First-principles data

Crystal	Space group	Method	Cell volume V (2 atoms) [Å³]
hcp Ru	P63/mmc	PBE	27.59